C12H12Cu2N8 [P2_1/c] by r2SCAN+rVV10 -> CB effective mass m_n* within the layers 33 m0, electron DOS effective mass 13 m0, effective density of states in the conduction band at room temperature 1.1e+21 per cm³, gap to the next-higher conduction band 0.00 eV, effective mass of holes 17 m0, hole effective mass parallel to the layers 12 m0